With DFT (PBEsol), we obtain for rhombohedral Be$_3$Hg$_2$S$_4$Se in R3m a lowest optical phonon at the zone centre (negative if imaginary) of 10.05 cm⁻¹.

Calculations on C8H14O8 in P-1 with r2SCAN+rVV10 yield an elastic constant (C24) of -0.6 GPa, an elastic constant (C25) of 3.0 GPa, an elastic constant (C26) of -6.9 GPa, an elastic constant (C34) of -0.9 GPa, an elastic constant (C35) of 0.8 GPa and an elastic constant (C36) of -0.8 GPa.

Calculations on amorphous 74.2HfO$_2$·14.5Nb$_2$O$_5$·11.3Al$_2$O$_3$ with r2SCAN with HSE06's shift (remark: a learned potential made the glass) yield a theoretical Tauc gap of 4.397 eV and a refractive index at 633 nm of 2.107.

With r2SCAN + spin-orbit coupling, we obtain for Hf2ZrPt4Sb4 in I-42m a r2SCAN gap with the coupling of 1.12 eV.